DFT results

DFT-r2SCAN gives rhombohedral TmHO [R-3m, #166] a lattice thermal conductivity along a at 300 K by the Boltzmann equation in r2SCAN of 20.90 W/(m K), a lattice thermal conductivity along b at 300 K by the Boltzmann equation in r2SCAN of 20.90 W/(m K), a lattice thermal conductivity along c at 300 K by the Boltzmann equation in r2SCAN of 13.56 W/(m K), a free path beyond which half of the heat is carried at 300 K by the Boltzmann equation in r2SCAN of 107.8 nm, a mean lattice thermal conductivity with one isotope of each element at 300 K by the Boltzmann equation in r2SCAN of 18.46 W/(m K) and a share of the heat-carrying phonons' scattering that is by four-phonon collisions at 300 K by the Boltzmann equation in r2SCAN of 3.3 %.